First-principles data

According to PBEsol+DMFT, CuNiSb2Sr2 (P-6m2) (-1.2% biaxial strain in the (0001) plane) has a largest paramagnetic-state d-shell local moment at long times of 0.249 μB, a largest instantaneous d-electron local moment of 0.929 μB and a quasiparticle mass enhancement of 1.598. According to PBEsol+DMFT, CoFe2Ni2Pt (P4mm) has a largest paramagnetic-state d-shell local moment at long times of 2.429 μB and a largest instantaneous d-electron local moment of 2.706 μB. At the PBEsol+DMFT level, GaNi2V (P6_3/mmc) shows a largest paramagnetic-state d-shell local moment at long times of 0.446 μB and a largest instantaneous d-electron local moment of 2.015 μB. According to PBEsol+DMFT, Cu substituting for Co in MnCo2Al (Fm-3m) (12.5% Cu) has a largest paramagnetic-state d-shell local moment at long times of 3.240 μB and a largest instantaneous d-electron local moment of 3.458 μB. At the PBEsol+DMFT level, Cd4Mo (Im-3m) shows a largest paramagnetic-state d-shell local moment at long times of 2.256 μB and a largest instantaneous d-electron local moment of 2.675 μB. According to PBEsol+DMFT, Mg6N6NbTa (Amm2) has a largest paramagnetic-state d-shell local moment at long times of 0.025 μB and a largest instantaneous d-electron local moment of 1.527 μB. At the PBEsol+DMFT level, Li7Rh (Fm-3m) shows a largest paramagnetic-state d-shell local moment at long times of 0.038 μB, a largest instantaneous d-electron local moment of 0.983 μB and a quasiparticle mass enhancement of 1.040. According to PBEsol+DMFT, Co3Ni2Rh (P4/mmm) has a largest paramagnetic-state d-shell local moment at long times of 1.315 μB, a largest instantaneous d-electron local moment of 1.765 μB and a quasiparticle mass enhancement of 2.740. According to PBEsol+DMFT, C49 titanium disilicide (Cmcm) has a largest paramagnetic-state d-shell local moment at long times of 0.025 μB, a largest instantaneous d-electron local moment of 1.632 μB and a quasiparticle mass enhancement of 1.099. According to PBEsol+DMFT, Ga2Hf2Nb (P4/mbm) has a largest paramagnetic-state d-shell local moment at long times of 0.275 μB, a largest instantaneous d-electron local moment of 1.789 μB and a quasiparticle mass enhancement of 1.113. At the PBEsol+DMFT level, MnSiSn5V2 (C2) shows a largest paramagnetic-state d-shell local moment at long times of 2.912 μB and a largest instantaneous d-electron local moment of 3.215 μB. At the PBEsol+DMFT level, MnRuSi2 (P21) (on the lattice of MnFeSi2) shows a largest paramagnetic-state d-shell local moment at long times of 0.568 μB, a largest instantaneous d-electron local moment of 1.900 μB and a quasiparticle mass enhancement of 1.541. According to PBEsol+DMFT, HfSSe7V3 (Cm) has a largest paramagnetic-state d-shell local moment at long times of 0.936 μB, a largest instantaneous d-electron local moment of 1.980 μB and a quasiparticle mass enhancement of 1.798. At the PBEsol+DMFT level, NiSiP2 (P-4m2) (+1% biaxial strain in the (001) plane) shows a largest paramagnetic-state d-shell local moment at long times of 0.094 μB, a largest instantaneous d-electron local moment of 1.023 μB and a quasiparticle mass enhancement of 1.234. According to PBEsol+DMFT, Cr2MoS2Se4 (P3m1) has a largest paramagnetic-state d-shell local moment at long times of 0.161 μB and a largest instantaneous d-electron local moment of 2.088 μB. At the PBEsol+DMFT level, Cl2F2V (P2/c) (at 4.5 GPa) shows a largest paramagnetic-state d-shell local moment at long times of 1.030 μB, a largest instantaneous d-electron local moment of 1.588 μB and a quasiparticle mass enhancement of 4.769.